Q: What does r²SCAN, quasi-harmonic to first order give for D03 Fe3Co in Fm-3m?
A: The average linear CTE at room temperature (r2SCAN) is 10.31 ppm/°C, the mean linear CTE (300–1000 K, r2SCAN) is 11.4 ppm/°C, the mode-averaged Grüneisen parameter at room temperature calculated with the r²SCAN functional is 1.80 and the αV BT (300 K, r²SCAN) is 5.90 MPa/K.